Computed values

We ran HSE06 on AsB2Ga4N4P (Cm, #8) and found that its unit-cell volume (24 atoms) is 284.0 Å³.
When GeO4Sn (P-421m, #113) is calculated with r²SCAN+rVV10, the unit-cell volume (12 atoms) is 127.0 Å³.